Computed values

According to r²SCAN and r²SCAN+rVV10, CdGaSbSe (R3m) has a high-frequency dielectric constant of 10.2, a phonon contribution to the static permittivity of 2.66, an index of refraction (n) of 3.19, a birefringence of 0.187, a reflectance R (hν < E_g) of 0.273 and an optical polarizability of 20.4 Å³ per formula unit.